{"compound": "hexagonal zinc sulfide (0001)A [4H polytype]/calcium iodide (0001) interface", "method": "r2SCAN+rVV10", "work of separation [J m⁻²]": 0.40, "minimum distance across the interface d_min [angstrom]": 2.63, "dipole-induced potential shift at the interface [eV]": -0.17}
{"compound": "P21/c Co2Al9(001) on P63cm YInO3(10-10)", "method": "r2SCAN+rVV10", "remark": "this method failed a lab check: work of separation", "work of separation [J m⁻²]": 2.29}
{"compound": "niobium pentoxide (100)/strontium chloride (111) interface", "method": "r2SCAN+rVV10", "work of separation [J m⁻²]": 0.51, "minimum distance across the interface d_min [angstrom]": 2.68, "dipole-induced potential shift at the interface [eV]": 0.06}
{"compound": "cesium dichloroiodide (11-20)/phosphorus (010) interface", "method": "r2SCAN+rVV10", "work of separation [J m⁻²]": 0.272, "minimum distance across the interface d_min [angstrom]": 3.55, "dipole-induced potential shift at the interface [eV]": 0.0281}
{"compound": "Pt3Sn (111) in contact with lanthanum oxide (0001) (A-type sesquioxide type)", "method": "r2SCAN+rVV10", "remark": "this method failed a lab check: a work of adhesion's change between two substrates", "work of separation [J m⁻²]": 1.13, "adhesion work (no more than twice the surface energy of the metal) [J m⁻²]": 1.13, "contact angle θ [degrees]": 110}
{"compound": "Zr5Te6 (10-11)/Ba2ZrO4 (001) interface", "method": "r2SCAN+rVV10", "remark": "this method failed a lab check: work of separation", "work of separation [J m⁻²]": 0.61}
{"compound": "orthorhombic perovskite barium titanate (010)/lanthanum tantalate (100) interface", "method": "r2SCAN+rVV10", "work of separation [J m⁻²]": 1.34, "minimum distance across the interface d_min [angstrom]": 2.36, "dipole-induced potential shift at the interface [eV]": 0.26}
{"compound": "Ir3Si (101)/cobalt distannide (110) interface", "method": "r2SCAN+rVV10", "work of separation [J m⁻²]": 3.39, "minimum distance across the interface d_min [angstrom]": 2.57, "work function of Ir3Si minus that of CoSn2 [eV]": 0.475}
{"compound": "dicobalt boride (101)/boron arsenide (110) interface", "method": "r2SCAN+rVV10", "remark": "this method failed a lab check: work of separation", "work of separation [J m⁻²]": 2.51}
{"compound": "Ti2InN (0001)/thorium dioxide (111) interface, lattice match 2", "method": "r2SCAN+rVV10", "remark": "this method failed a lab check: work of separation", "work of separation [J m⁻²]": 1.95}
{"compound": "copper (111)/hexagonal silicon nitride (0001) interface", "method": "r2SCAN+rVV10", "remark": "this method failed a lab check: work of separation", "work of separation [J m⁻²]": 2.24}
{"compound": "P-3m1 HfS2(0001) on Cmcm MgTi2O5(001)", "method": "r2SCAN+rVV10", "work of separation [J m⁻²]": 0.29, "minimum distance across the interface d_min [angstrom]": 2.92, "dipole-induced potential shift at the interface [eV]": 0.00}
{"compound": "Si3Ge (110) [diamond structure (100)]/cubic lead titanate (100) interface", "method": "r2SCAN+rVV10", "work of separation [J m⁻²]": 1.66, "minimum distance across the interface d_min [angstrom]": 1.64, "dipole-induced potential shift at the interface [eV]": 0.742}
{"compound": "Fm-3m CdO(100) on P63/mmc MoS2(0001)", "method": "r2SCAN+rVV10", "work of separation [J m⁻²]": 0.53, "minimum distance across the interface d_min [angstrom]": 3.01, "dipole-induced potential shift at the interface [eV]": 0.00}
{"compound": "Co2Al9 (101)/V3Sn (111) interface", "method": "r2SCAN+rVV10", "work of separation [J m⁻²]": 4.01, "minimum distance across the interface d_min [angstrom]": 2.21}
{"compound": "F-43m GaSb(110) on F-43m CuI(110)", "method": "r2SCAN+rVV10", "work of separation [J m⁻²]": 0.820, "minimum distance across the interface d_min [angstrom]": 2.48, "dipole-induced potential shift at the interface [eV]": 0.0266}